HSE06 gives Na2HgGeBr6 (space group R3) a computed E_gap of 3.0 eV.